Computed values

compound & space group & method & result \\
\hline
Na$_{3}$Ca$_{3}$AsSb$_{2}$ & P$\bar{6}$2m & PBEsol & conventional cell volume (9 atoms) 241.7 Å³; volume per atom 26.86 Å³ \\
Ba$_{2}$N$_{2}$C$_{2}$S$_{2}$ICl & Pm & MACE-MPA-0+D3(BJ) (machine-learned potential) & unit cell volume 259.6 Å³; number of formula units Z 1 \\
ScZrBi & P4/nmm & HSEsol & cell volume 141.5 Å³; number of formula units Z 2; volume per atom 23.58 Å³ \\
Rb$_{2}$CdI$_{2}$Cl$_{2}$ & Ama2 & r2SCAN+rVV10 & unit cell volume (28 atoms) 1049 Å³; volume per atom 37.48 Å³ \\